First-principles data

## Sn<sub>6</sub>V<sub>6</sub>Zr [P6/mmm, hexagonal]
r²SCAN results
reflectance at a wavelength of 450 nm: 45 %
reflectance at a wavelength of 550 nm: 49 %
reflectance at a wavelength of 633 nm: 50 %
reflectance at a wavelength of 650 nm: 50 %

## Sn<sub>12</sub>Pd<sub>4</sub>Y [Im-3, cubic]
r²SCAN results
reflectance at a wavelength of 450 nm: 64 %
reflectance at a wavelength of 550 nm: 70 %
reflectance at a wavelength of 633 nm: 66 %
reflectance at a wavelength of 650 nm: 66 %